{"formula": "Zn4MnS5", "sg": "P3m1, trigonal", "case": "at a temperature of 300 K", "xc": "DFT-r2SCAN", "phonon frequency below which 50% of the heat is carried [1/cm]": 50, "phonon frequency below which 90% of the heat is carried [1/cm]": 103}
{"formula": "La3Y2Ga3O12", "sg": "Ia-3d, cubic", "xc": "DFT-r2SCAN", "energy offset between the first and second valence bands [eV]": 0.00}